{"formula": "palladium (001) deposited on corundum-type gallium oxide (0001)", "xc": "r²SCAN+rVV10", "remark": "this method failed a lab check: a work of adhesion's change between two substrates", "work of interfacial separation per unit area [J m-2]": 1.49, "adhesion work (no more than twice the surface energy of the metal) [J m-2]": 1.49, "contact angle θ [deg]": 107}
{"formula": "Y3Se2S", "sg": "Immm, orthorhombic", "xc": "DFT (r2SCAN)", "free-carrier plasma frequency [eV]": 5.18, "RMS Fermi velocity [×10⁵ m/s]": 7.24, "resistivity–mean free path product (ρλ) [×10⁻¹⁶ Ω m²]": 14.1, "plasma frequency along the direction where it is lowest [eV]": 3.55, "largest principal plasma frequency [eV]": 6.22, "resistivity–mean free path product along the best axis [×10⁻¹⁶ Ω m²]": 10.3}
{"formula": "WMo2Se2S4", "sg": "P3m1, trigonal", "xc": "r²SCAN+rVV10 shifted to the HSE06 gap", "calculated offset of the absorption onset above the band gap [eV]": 0.78, "threshold energy for direct absorption of 10 per micrometer [eV]": 2.16, "ideal solar conversion efficiency of a 0.5 micron thick PV cell without phonon-assisted absorption [%]": 13.4}
{"formula": "Zn2Sb2O7", "sg": "C2/c, monoclinic", "xc": "DFT (r2SCAN)", "hole eff. mass (directional harmonic avg.) [m_e]": 2.866}